Calculated properties

[r²SCAN] Pd2Al3O7 (No. 12): cell volume V = 245.8 Å³, number of atoms in the cell = 24, volume per atom = 10.24 Å³
[MACE-MPA-0 (machine-learned potential)] CaFeC (P4/nmm): cell volume V = 99.53 Å³, number of atoms in the cell = 6, volume per atom = 16.59 Å³
[r²SCAN] Y2AuAl (Fm-3m): cell volume V = 379.7 Å³, number of atoms in the cell = 16, volume per atom = 23.73 Å³
[vdW-DF-cx] SrAuI (No. 166): cell volume V (hexagonal axes) = 628.0 Å³, number of formula units Z = 6
[r2SCAN+rVV10] CaIn6Bi2 (No. 12): cell volume V (Z = 2) = 514.1 Å³, volume per atom = 28.56 Å³
[PET-OMat-S (machine-learned potential)] Zr2RuNiSi2 (R-3m): cell volume V (hexagonal axes) = 317.4 Å³, number of formula units Z = 3
[GGA-PBEsol] YNbO4 (P21): cell volume V = 141.2 Å³, number of formula units Z = 2
[r²SCAN] YSc2AlC (P4/mmm): cell volume V (5 atoms) = 99.77 Å³
[optB88-vdW] SrZnCuGe2 (No. 119): cell volume V = 196.6 Å³, number of atoms in the cell = 10, volume per atom = 19.66 Å³
[r2SCAN+rVV10] ZrSiC2 (R3m): cell volume V (hexagonal axes) = 168.3 Å³, number of atoms in the cell = 12, volume per atom = 14.03 Å³
[r2SCAN+U+rVV10] Ni4Al2O7 (No. 164): cell volume V (13 atoms) = 125.7 Å³
[r²SCAN] K3PO4 (TKP) (No. 121): cell volume V = 277.4 Å³, number of atoms in the cell = 16
[GGA-PBEsol] B2 LuIr (No. 221): cell volume V (2 atoms) = 36.32 Å³
[r²SCAN] Al13Ta3O21 (No. 147): cell volume V (Z = 2) = 677.8 Å³, volume per atom = 9.160 Å³
[GGA-PBEsol] SrCaBi (No. 139): cell volume V = 418.7 Å³, number of atoms in the cell = 12
[GGA-PBEsol] Ag2CdSiSeTe3 (No. 1): cell volume V = 464.9 Å³, number of atoms in the cell = 16
[PBE+D3(BJ)] ScB7N8 (No. 44): cell volume V (Z = 2) = 304.0 Å³
[DFT-LDA] In2Ga2S2TeSe (No. 6): cell volume V = 187.0 Å³, number of formula units Z = 1, volume per atom = 23.38 Å³
[r²SCAN] HfTiGe2Si2 (No. 5): cell volume V = 190.7 Å³, number of formula units Z = 2
[r²SCAN] Ba3SrCaO(O2)4 (P4/nmm): cell volume V = 442.7 Å³, number of atoms in the cell = 28
[MACE-MPA-0 (machine-learned potential)] MnNi2 (No. 62): cell volume V (12 atoms) = 140.9 Å³
[PBE+D3(BJ)] ordered CaS0.5Se0.5 (No. 187): cell volume V = 117.4 Å³, number of atoms in the cell = 4, volume per atom = 29.34 Å³
[r²SCAN] Sc6FeCu5 (No. 71): cell volume V = 402.7 Å³, number of atoms in the cell = 24
[GGA-PBE] Gd2MoO6 (P-1): cell volume V = 239.0 Å³, number of formula units Z = 2
[r²SCAN] Cu3Al (P63/mmc): cell volume V = 96.52 Å³, number of formula units Z = 2
[PET-OMat-S (machine-learned potential)] Ti5Tl3 (No. 65): cell volume V (16 atoms) = 309.0 Å³, volume per atom = 19.31 Å³
[HSE] Ga4BSb5 (Imm2): cell volume V = 527.9 Å³, number of formula units Z = 2
[r²SCAN] ScIr3B (Pm-3m): cell volume V (5 atoms) = 69.80 Å³
[PET-MAD (a learned potential that was trained on r2SCAN), at its own relaxed structure and not DFT's] rutile zinc(II) fluoride: cell volume V = 69.18 Å³, number of formula units Z = 2
[r²SCAN] delta-TiH2 (Fm-3m): cell volume V (Z = 4) = 85.56 Å³, volume per atom = 7.130 Å³
[r2SCAN+rVV10] KMg4Sb3 (No. 166): cell volume V (hexagonal axes) = 720.2 Å³, number of atoms in the cell = 24
[r²SCAN] W3In (P4/nmm): cell volume V = 1475 Å³, number of formula units Z = 20, volume per atom = 18.44 Å³